Simulation summary

Q: What does DFT-r2SCAN give for MgZrAu6 (space group C2/m, #12)?
A: The C_abs/V of a small sphere in water (400–700 nm) is 15 μm²/μm³ and the C_abs/V of a small sphere in water (700–1350 nm) is 3.9 μm²/μm³.

Task: estimate the r2SCAN+rVV10 with HSE06 band edges result for Cl on Se's site in Ga2SbSe4 (space group P4/nnc) (in the growth that favours it most).
Answer: E_form at the VBM (q = +1) -0.35 eV and E_form at the VBM (q = -1) 3.20 eV

Task: estimate the r2SCAN+rVV10 shifted to the HSE06 gap result for CH3NdO7S (space group P4_3, #78).
Answer: real part of the refractive index at 589 nm with the electric field perpendicular to c 1.68 and refractive index nc at 589 nm 1.66

Task: estimate the PET-MAD-S 1.6 (machine-learned potential) result for AgCu5 (space group P4/mmm, #123) (under 20 GPa).
Answer: minimum optical phonon frequency ω_min at the Γ point (imaginary modes negative) 107.5 cm⁻¹

Task: estimate the r2SCAN+rVV10 result for C8H16N2O2S2 (space group P21/c).
Answer: energy spacing of the two uppermost valence bands 0.00 eV

Q: What does DFT-r2SCAN give for Y6Zn5Sn (space group Cmmm, #65)?
A: The worst-axis ρ0λ is 30.2 ×10⁻¹⁶ Ω m².

Task: estimate the DFT-r2SCAN result for Fe3NiB2 (space group Fmm2, #42).
Answer: mean Bader charge on iron atoms 0.40 e, mean Bader charge on nickel atoms -0.06 e and mean Bader charge on boron atoms -0.57 e

Q: What does r2SCAN+rVV10 shifted to the HSE06 gap give for C15H12O2S (space group P-1, #2)?
A: The static index of refraction (electronic only) is 1.88, the ε∞ is 3.52, the optical constant n at 589 nm is 1.96, the long-wavelength refractive-index anisotropy is 0.487, the optical birefringence at 589 nm is 0.605 and the νd is 13.

Q: What does DFT-r2SCAN give for Ba2TiTaS6 (space group R-3m)?
A: The Vzz at the Ti nucleus is -4.05 ×10²¹ V/m², the Ti quadrupolar asymmetry parameter ηQ is 0.00, the magnitude of e²qQ/h at the Ti site is 24.2 MHz and the max. NQR freq. (Ti) is 5.18 MHz.

Q: What does r2SCAN+U give for BiMnTeO6 (space group P21/c)?
A: The modulus of rigidity (G) is 56.1 GPa, the Young modulus is 144 GPa, the Poisson ratio is 0.29, the density is 6.88 g/cm3, the B is 107 GPa and the universal elastic anisotropy (AU) is 0.90.

Q: What does r2SCAN+U give for BaSrNiWO6 (space group F-43m, #216) (calculated at 300 K)?
A: The upper cut-off frequency enclosing 50% of the integrated spectral thermal conductivity κ(ω) for 100 nm grains is 115 cm⁻¹ and the upper cut-off frequency enclosing 90% of the integrated spectral thermal conductivity κ(ω) for 100 nm grains is 395 cm⁻¹.

Task: estimate the DFT-r2SCAN result for Eu2IrGa3 (space group P6_3/mmc, #194).
Answer: bulk modulus B0 79 GPa

Q: What does r2SCAN+rVV10 give for Tl2CdSe4 (space group I-4, #82)?
A: The energy above the convex hull is 42 meV atom⁻¹, the cohesion energy is 2.78 eV atom⁻¹, the density is 6.78 g/cm3 and the formation enthalpy with spin-orbit coupling is -0.374 eV atom⁻¹.

Task: estimate the DFT-r2SCAN result for L12-ordered CuAu3 (110) (top layer a half-occupied layer of CuAu, then 2 Au).
Answer: γ_surf 1.11 J/m²

Q: What does DFT-r2SCAN give for AgHgInTe3 (space group P1, #1) (ordered Cm structure with 71% unlike-atom pairs)?
A: The atomic volume is 34.6 Å³ per atom.

Task: estimate the DFT-HSE06 result for Ni2MnCl6 (space group C2/m).
Answer: size of the largest magnetic moment inside any manganese atomic sphere 4.48 μ_B, size of the largest magnetic moment inside any nickel atomic sphere 1.69 μ_B and size of the largest magnetic moment inside any chlorine atomic sphere 0.14 μ_B